First-principles data

We ran r2SCAN on a LiEu4C3N6I3(11-22) slab (space group P63/mmc, hexagonal) (a half layer of Eu termination above a half layer of I, a half layer of N, a half layer of LiC, a half layer of N, a half layer of I, a half layer of Eu and N) and found that its outward displacement of the outermost Eu atoms relative to the slab centre is -0.32 Å. We ran r2SCAN on a half-Heusler SnCoTa(110) slab (space group F-43m, cubic) (SnCoTa termination above SnCoTa) and found that its outward displacement of the outermost Ta atoms relative to the slab centre is -0.16 Å, its outward displacement of the outermost Co atoms relative to the slab centre is -0.14 Å and its outward displacement of the outermost Sn atoms relative to the slab centre is 0.23 Å. When a FeMnBaF7(10-2) slab (space group P21/c, monoclinic) (F termination above F, F and F) is calculated with r²SCAN+U, the outward displacement of the outermost F atoms relative to the slab centre is -0.20 Å. We ran r2SCAN on an AuTi(101) slab (space group P4/mmm, tetragonal) (AuTi termination above AuTi) and found that its outward displacement of the outermost Au atoms relative to the slab centre is -0.02 Å and its outward displacement of the outermost Ti atoms relative to the slab centre is -0.10 Å. When an α-molybdenum monoboride(001) slab (B termination above Mo) is calculated with r2SCAN, the outward displacement of the outermost B atoms relative to the slab centre is -0.26 Å. When the (31-1) surface of MgGa2F6 (space group C2/c) (ending in F over 2 F) is calculated with r2SCAN, the outward displacement of the outermost F atoms relative to the slab centre is 0.73 Å. We ran r2SCAN on an ordered inverse spinel zinc orthostannate(100) slab (space group P4122, tetragonal) (a half layer of Zn2O4 termination above ZnSn) and found that its outward displacement of the outermost O atoms relative to the slab centre is 0.09 Å and its outward displacement of the outermost Zn atoms relative to the slab centre is -0.28 Å. We ran r2SCAN on a CaAlO4B(010) slab (space group Ccc2, orthorhombic) (O termination above Ca) and found that its outward displacement of the outermost O atoms relative to the slab centre is -0.11 Å. We ran r2SCAN on a TiHf3N2(010) slab (space group Amm2, orthorhombic) (Hf termination above HfTiN2) and found that its outward displacement of the outermost Hf atoms relative to the slab centre is -0.17 Å. We ran r2SCAN on an Ir2SrB2(111) slab (space group Fddd, orthorhombic) (Sr termination above B) and found that its outward displacement of the outermost Sr atoms relative to the slab centre is 0.14 Å. When a SrVAs2O8(101) slab (space group C2/m, monoclinic) (O termination above O and 2 O) is calculated with r²SCAN+U, the outward displacement of the outermost O atoms relative to the slab centre is -0.22 Å. We ran r²SCAN+rVV10 on a C24H32CuN4O6(111) slab (space group P-1, triclinic) (H termination above a half layer of H, C (out of CH), C (out of CH), H, a half layer of C, C, H, H (out of CH), H (out of CH), C, CO, a half layer of H and C2H3ON) and found that its outward displacement of the outermost H atoms relative to the slab centre is 0.06 Å.